Compound  Symmetry  Theory  Result
Be2 N2 O1 Si1  Cmc2$_{1}$  HSE06  theoretical least direct gap 7.68 eV
Sb8 Te9  R$\bar{3}$m  HSE06  theoretical least direct gap 0.07 eV; theoretical band gap with spin-orbit coupling 0.00 eV
In1 S3 Y1  P2$_{1}$/m  HSE06  theoretical least direct gap 3.04 eV; theoretical band gap with spin-orbit coupling 3.00 eV
Cr1 F1 O4 S1  P$\bar{1}$  HSE06  theoretical least direct gap 4.81 eV
Hf1 Mn1 S6 Sc2  R3  HSE06  theoretical least direct gap 2.57 eV; theoretical band gap with spin-orbit coupling 2.42 eV
AgScMo2O8  P-3m1  HSE06  theoretical least direct gap 4.46 eV; theoretical band gap with spin-orbit coupling 4.38 eV
F12 Hg1 Sb2  P$\bar{1}$  r2SCAN+rVV10  theoretical least direct gap 3.81 eV; theoretical band gap with spin-orbit coupling 3.67 eV
As4 Bi6 Ca1 O20  P$\bar{1}$  HSE06  theoretical least direct gap 4.82 eV; theoretical band gap with spin-orbit coupling 4.23 eV; theoretical least direct gap with spin-orbit coupling 4.32 eV
Cs2 F6 K1 Mg1  Fm$\bar{3}$m  r2SCAN  theoretical least direct gap 0.11 eV
Mg2 O5 W1  Cmcm  GW (G₀W₀@r2SCAN)  theoretical least direct gap 5.02 eV; quasiparticle weight at valence top 0.75; quasiparticle weight at conduction bottom 0.79; theoretical band gap with spin-orbit coupling 4.62 eV; theoretical least direct gap with spin-orbit coupling 4.98 eV
Ce1 Cl1 Nb1 O4  C2/m  HSE06  theoretical least direct gap 2.78 eV; theoretical band gap with spin-orbit coupling 2.64 eV; theoretical least direct gap with spin-orbit coupling 2.70 eV
LiMnO$_{4}$·3H$_{2}$O  P6$_{3}$mc  HSE06  theoretical least direct gap 3.46 eV; theoretical band gap with spin-orbit coupling 3.45 eV